First-principles data

r²SCAN+rVV10 gives monoclinic C₃H₉Cl₃GaOP [Cc] a principal component of the electric field gradient at the gallium site of -0.90 ×10²¹ V/m², an electric field gradient asymmetry η at the gallium nucleus of 0.45, a magnitude of the Ga quadrupole coupling constant of 3.70 MHz, a maximum gallium nuclear quadrupole resonance (NQR) frequency of 1.91 MHz, a principal component of the electric field gradient at the phosphorus site of 5.94 ×10²¹ V/m² and an electric field gradient asymmetry η at the phosphorus nucleus of 0.04. r2SCAN predicts that monoclinic NaNbS₆ [Cc] has a principal component of the electric field gradient at the sodium site of -0.49 ×10²¹ V/m², an electric field gradient asymmetry η at the sodium nucleus of 0.71, a magnitude of the Na quadrupole coupling constant of 1.23 MHz, a maximum sodium nuclear quadrupole resonance (NQR) frequency of 0.665 MHz, a principal component of the electric field gradient at the niobium site of 3.41 ×10²¹ V/m² and an electric field gradient asymmetry η at the niobium nucleus of 0.76. r2SCAN predicts that Ti3Ir4Zn [Pmma] has a principal component of the electric field gradient at the zinc site of -1.20 ×10²¹ V/m², an electric field gradient asymmetry η at the zinc nucleus of 0.23, a magnitude of the Zn quadrupole coupling constant of 3.55 MHz and a maximum zinc nuclear quadrupole resonance (NQR) frequency of 1.05 MHz. r²SCAN+rVV10 predicts that C32H40N2S2 [P-1] has a principal component of the electric field gradient at the nitrogen site of -9.26 ×10²¹ V/m², an electric field gradient asymmetry η at the nitrogen nucleus of 0.23, a magnitude of the N quadrupole coupling constant of 4.58 MHz, a maximum nitrogen nuclear quadrupole resonance (NQR) frequency of 3.70 MHz, a principal component of the electric field gradient at the sulfur site of 16.9 ×10²¹ V/m² and an electric field gradient asymmetry η at the sulfur nucleus of 0.67. r2SCAN predicts that tetragonal BeCdSi₂P₄ [I-4] has a principal component of the electric field gradient at the beryllium site of 0.138 ×10²¹ V/m², an electric field gradient asymmetry η at the beryllium nucleus of 0.00, a magnitude of the Be quadrupole coupling constant of 0.177 MHz, a maximum beryllium nuclear quadrupole resonance (NQR) frequency of 0.088 MHz, a principal component of the electric field gradient at the cadmium site of 0.64 ×10²¹ V/m² and an electric field gradient asymmetry η at the cadmium nucleus of 0.00. r2SCAN gives hexagonal Nd₃UO₆Cl₃ [P6₃/m] a principal component of the electric field gradient at the uranium site of -106 ×10²¹ V/m², an electric field gradient asymmetry η at the uranium nucleus of 0.00, a principal component of the electric field gradient at the oxygen site of 1.13 ×10²¹ V/m², an electric field gradient asymmetry η at the oxygen nucleus of 0.29, a magnitude of the O quadrupole coupling constant of 0.700 MHz and a maximum oxygen nuclear quadrupole resonance (NQR) frequency of 0.207 MHz. r2SCAN gives tetragonal LaNiPtSn₂ [P4/nmm] a principal component of the electric field gradient at the lanthanum site of 0.71 ×10²¹ V/m², an electric field gradient asymmetry η at the lanthanum nucleus of 0.00, a magnitude of the La quadrupole coupling constant of 3.53 MHz, a maximum lanthanum nuclear quadrupole resonance (NQR) frequency of 0.757 MHz, a principal component of the electric field gradient at the nickel site of -1.42 ×10²¹ V/m² and an electric field gradient asymmetry η at the nickel nucleus of 0.00. r2SCAN gives orthorhombic Sc₃HfZr₄ [Pmm2] a principal component of the electric field gradient at the hafnium site of -11.7 ×10²¹ V/m², an electric field gradient asymmetry η at the hafnium nucleus of 0.35, a magnitude of the Hf quadrupole coupling constant of 955 MHz and a maximum hafnium nuclear quadrupole resonance (NQR) frequency of 202 MHz. r2SCAN gives RbSb(SO4)2 [R32] a principal component of the electric field gradient at the rubidium site of 4.24 ×10²¹ V/m², an electric field gradient asymmetry η at the rubidium nucleus of 0.00, a magnitude of the Rb quadrupole coupling constant of 13.7 MHz, a maximum rubidium nuclear quadrupole resonance (NQR) frequency of 6.84 MHz, a principal component of the electric field gradient at the antimony site of -3.61 ×10²¹ V/m² and an electric field gradient asymmetry η at the antimony nucleus of 0.00. r2SCAN predicts that tetragonal TiCu₅Ga₂ [P4/mmm] has a principal component of the electric field gradient at the titanium site of -1.86 ×10²¹ V/m², an electric field gradient asymmetry η at the titanium nucleus of 0.00, a magnitude of the Ti quadrupole coupling constant of 11.1 MHz and a maximum titanium nuclear quadrupole resonance (NQR) frequency of 2.38 MHz. r²SCAN+rVV10 predicts that NH4AlF4 [P42/mbc] has a principal component of the electric field gradient at the nitrogen site of 0.023 ×10²¹ V/m², an electric field gradient asymmetry η at the nitrogen nucleus of 0.00, a magnitude of the N quadrupole coupling constant of 0.011 MHz, a maximum nitrogen nuclear quadrupole resonance (NQR) frequency of 0.008 MHz, a principal component of the electric field gradient at the hydrogen site of 2.84 ×10²¹ V/m² and an electric field gradient asymmetry η at the hydrogen nucleus of 0.02. r2SCAN gives Sc2MgCu2 [P4/mbm] a principal component of the electric field gradient at the scandium site of 1.76 ×10²¹ V/m², an electric field gradient asymmetry η at the scandium nucleus of 0.77, a magnitude of the Sc quadrupole coupling constant of 9.37 MHz, a maximum scandium nuclear quadrupole resonance (NQR) frequency of 1.88 MHz, a principal component of the electric field gradient at the magnesium site of 1.80 ×10²¹ V/m² and an electric field gradient asymmetry η at the magnesium nucleus of 0.00. r²SCAN+rVV10 predicts that trigonal EuZn₂Sb₂ [P-3m1] has a principal component of the electric field gradient at the europium site of 1.05 ×10²¹ V/m², an electric field gradient asymmetry η at the europium nucleus of 0.00, a magnitude of the Eu quadrupole coupling constant of 23.0 MHz, a maximum europium nuclear quadrupole resonance (NQR) frequency of 6.91 MHz, a principal component of the electric field gradient at the zinc site of 0.68 ×10²¹ V/m² and an electric field gradient asymmetry η at the zinc nucleus of 0.00. r2SCAN gives orthorhombic NbCr₂Pt₈ [Immm] a principal component of the electric field gradient at the niobium site of 1.65 ×10²¹ V/m², an electric field gradient asymmetry η at the niobium nucleus of 0.02, a magnitude of the Nb quadrupole coupling constant of 12.7 MHz, a maximum niobium nuclear quadrupole resonance (NQR) frequency of 2.12 MHz and a principal component of the electric field gradient at the chromium site of -0.90 ×10²¹ V/m². r2SCAN gives orthorhombic TiCu₃Ga [Cmcm] a principal component of the electric field gradient at the titanium site of 0.12 ×10²¹ V/m², an electric field gradient asymmetry η at the titanium nucleus of 0.25, a magnitude of the Ti quadrupole coupling constant of 0.746 MHz, a maximum titanium nuclear quadrupole resonance (NQR) frequency of 0.159 MHz, a principal component of the electric field gradient at the gallium site of 4.05 ×10²¹ V/m² and an electric field gradient asymmetry η at the gallium nucleus of 0.33. r2SCAN gives orthorhombic ScNiRuZn [Pmmm] a principal component of the electric field gradient at the scandium site of 1.86 ×10²¹ V/m², an electric field gradient asymmetry η at the scandium nucleus of 0.69, a magnitude of the Sc quadrupole coupling constant of 9.87 MHz, a maximum scandium nuclear quadrupole resonance (NQR) frequency of 2.01 MHz, a principal component of the electric field gradient at the nickel site of -3.18 ×10²¹ V/m² and an electric field gradient asymmetry η at the nickel nucleus of 0.55. r²SCAN+U+rVV10 gives orthorhombic Tl₂CuCl₂F₂ [Cmce] a principal component of the electric field gradient at the thallium site of 5.32 ×10²¹ V/m², an electric field gradient asymmetry η at the thallium nucleus of 0.00, a principal component of the electric field gradient at the copper site of -14.2 ×10²¹ V/m², an electric field gradient asymmetry η at the copper nucleus of 0.58, a magnitude of the Cu quadrupole coupling constant of 75.3 MHz and a maximum copper nuclear quadrupole resonance (NQR) frequency of 39.7 MHz. r2SCAN gives tetragonal BaMnIrP₂ [I-4m2] a principal component of the electric field gradient at the barium site of -8.84 ×10²¹ V/m², an electric field gradient asymmetry η at the barium nucleus of 0.05, a magnitude of the Ba quadrupole coupling constant of 50.4 MHz, a maximum barium nuclear quadrupole resonance (NQR) frequency of 25.2 MHz and an electric field gradient asymmetry η at the manganese nucleus of 0.06. r²SCAN+rVV10 gives monoclinic ordered K₁.₅Na₀.₅UTe₃ [C2/m] a principal component of the electric field gradient at the sodium site of 0.15 ×10²¹ V/m², an electric field gradient asymmetry η at the sodium nucleus of 0.34, a magnitude of the Na quadrupole coupling constant of 0.372 MHz and a maximum sodium nuclear quadrupole resonance (NQR) frequency of 0.189 MHz. r2SCAN gives hexagonal Sc₄GaSiC₂ [P-6m2] a principal component of the electric field gradient at the carbon site of 0.51 ×10²¹ V/m² and an electric field gradient asymmetry η at the carbon nucleus of 0.00. r2SCAN gives BaRu2In9 [P6/mmm] a principal component of the electric field gradient at the barium site of -0.13 ×10²¹ V/m², an electric field gradient asymmetry η at the barium nucleus of 0.00, a magnitude of the Ba quadrupole coupling constant of 0.768 MHz, a maximum barium nuclear quadrupole resonance (NQR) frequency of 0.384 MHz, a principal component of the electric field gradient at the ruthenium site of 3.93 ×10²¹ V/m² and an electric field gradient asymmetry η at the ruthenium nucleus of 0.00. r2SCAN predicts that tetragonal Ca₂Pd₅Zn₂Ga [P4/mbm] has a principal component of the electric field gradient at the calcium site of -1.63 ×10²¹ V/m², an electric field gradient asymmetry η at the calcium nucleus of 0.94, a magnitude of the Ca quadrupole coupling constant of 1.61 MHz, a maximum calcium nuclear quadrupole resonance (NQR) frequency of 0.313 MHz, a principal component of the electric field gradient at the zinc site of -4.33 ×10²¹ V/m² and an electric field gradient asymmetry η at the zinc nucleus of 0.14. r²SCAN+rVV10 predicts that CeHg3Se2F6 [C2/m] has a principal component of the electric field gradient at the cerium site of 14.4 ×10²¹ V/m², an electric field gradient asymmetry η at the cerium nucleus of 0.86, a principal component of the electric field gradient at the selenium site of -19.2 ×10²¹ V/m² and an electric field gradient asymmetry η at the selenium nucleus of 0.22. r²SCAN+U predicts that monoclinic KCoPO₄·H₂O [Pc] has a principal component of the electric field gradient at the potassium site of -1.49 ×10²¹ V/m², an electric field gradient asymmetry η at the potassium nucleus of 0.26, a magnitude of the K quadrupole coupling constant of 2.18 MHz, a maximum potassium nuclear quadrupole resonance (NQR) frequency of 1.10 MHz, a principal component of the electric field gradient at the cobalt site of 9.13 ×10²¹ V/m² and an electric field gradient asymmetry η at the cobalt nucleus of 0.67. r2SCAN gives monoclinic Li₂CuHgF₈ [C2/m] a principal component of the electric field gradient at the lithium site of -0.076 ×10²¹ V/m², a magnitude of the Li quadrupole coupling constant of 0.073 MHz, a maximum lithium nuclear quadrupole resonance (NQR) frequency of 0.040 MHz and an electric field gradient asymmetry η at the copper nucleus of 0.04. r2SCAN predicts that tetragonal Hf₃NbFe₄ [P4/mmm] has a principal component of the electric field gradient at the niobium site of -2.14 ×10²¹ V/m², an electric field gradient asymmetry η at the niobium nucleus of 0.05, a magnitude of the Nb quadrupole coupling constant of 16.5 MHz and a maximum niobium nuclear quadrupole resonance (NQR) frequency of 2.76 MHz. r2SCAN gives hexagonal Sc₂CrGa₃ [P6₃/mmc] a principal component of the electric field gradient at the scandium site of 1.20 ×10²¹ V/m², an electric field gradient asymmetry η at the scandium nucleus of 0.00, a magnitude of the Sc quadrupole coupling constant of 6.39 MHz, a maximum scandium nuclear quadrupole resonance (NQR) frequency of 1.37 MHz, a principal component of the electric field gradient at the chromium site of 1.15 ×10²¹ V/m² and an electric field gradient asymmetry η at the chromium nucleus of 0.00. r2SCAN predicts that Sc2AuAl [P4/mmm] has a principal component of the electric field gradient at the scandium site of -1.62 ×10²¹ V/m², an electric field gradient asymmetry η at the scandium nucleus of 0.86, a magnitude of the Sc quadrupole coupling constant of 8.60 MHz, a maximum scandium nuclear quadrupole resonance (NQR) frequency of 1.70 MHz, a principal component of the electric field gradient at the aluminum site of -1.58 ×10²¹ V/m² and an electric field gradient asymmetry η at the aluminum nucleus of 0.00. r2SCAN predicts that monoclinic Cu₂CdSiSe₂S₂ [C2] has a principal component of the electric field gradient at the silicon site of -0.37 ×10²¹ V/m², an electric field gradient asymmetry η at the silicon nucleus of 0.14, a principal component of the electric field gradient at the selenium site of 22.5 ×10²¹ V/m², an electric field gradient asymmetry η at the selenium nucleus of 0.25, a principal component of the electric field gradient at the sulfur site of 9.34 ×10²¹ V/m² and an electric field gradient asymmetry η at the sulfur nucleus of 0.28. r2SCAN gives orthorhombic Rh₃Zn₂Ga [Cmmm] a principal component of the electric field gradient at the gallium site of -0.47 ×10²¹ V/m², an electric field gradient asymmetry η at the gallium nucleus of 0.19, a magnitude of the Ga quadrupole coupling constant of 1.93 MHz and a maximum gallium nuclear quadrupole resonance (NQR) frequency of 0.973 MHz. r2SCAN gives KFe2S3 [Cmcm] a principal component of the electric field gradient at the potassium site of 0.41 ×10²¹ V/m², an electric field gradient asymmetry η at the potassium nucleus of 0.34, a magnitude of the K quadrupole coupling constant of 0.592 MHz, a maximum potassium nuclear quadrupole resonance (NQR) frequency of 0.302 MHz, a principal component of the electric field gradient at the iron site of 3.01 ×10²¹ V/m² and an electric field gradient asymmetry η at the iron nucleus of 0.38. r²SCAN+rVV10 predicts that monoclinic Tl₃SeF [P2₁/m] has a principal component of the electric field gradient at the selenium site of 7.67 ×10²¹ V/m², an electric field gradient asymmetry η at the selenium nucleus of 0.22, a principal component of the electric field gradient at the fluorine site of 2.09 ×10²¹ V/m² and an electric field gradient asymmetry η at the fluorine nucleus of 0.78.